Computed values

Y<sub>3</sub>Ir<sub>7</sub>B<sub>2</sub> in R-3m, No. 166, neutral Y vacancy defect
functional: r2SCAN
net magnetic moment of the vacancy supercell relative to the pristine supercell: 0.00 Bohr magnetons

LiPr4AgO8 in Cmmm, neutral O vacancy
functional: r2SCAN
remark: 4f moments left out
net magnetic moment of the vacancy supercell relative to the pristine supercell: 0.00 Bohr magnetons

Co<sub>3</sub>Ga<sub>2</sub>Ge<sub>2</sub> in R-3m, No. 166, neutral Ga vacancy defect
functional: r²SCAN+rVV10
net magnetic moment of the vacancy supercell relative to the pristine supercell: 0.00 Bohr magnetons

Ca<sub>3</sub>AlAs<sub>3</sub> in Pnma, No. 62, neutral Al vacancy defect
functional: r2SCAN
net magnetic moment of the vacancy supercell relative to the pristine supercell: 1.68 Bohr magnetons